{"formula": "Ca3NiAg", "sg": "P21/m", "xc": "r2SCAN", "mean Bader charge on calcium atoms [e]": 1.24, "mean Bader charge on nickel atoms [e]": -1.48, "mean Bader charge on silver atoms [e]": -2.23}
{"formula": "ZrMnPd₆", "sg": "P4/mmm, No. 123", "xc": "r2SCAN", "mean Bader charge on zirconium atoms [e]": 1.82, "mean Bader charge on manganese atoms [e]": 0.94, "mean Bader charge on palladium atoms [e]": -0.46}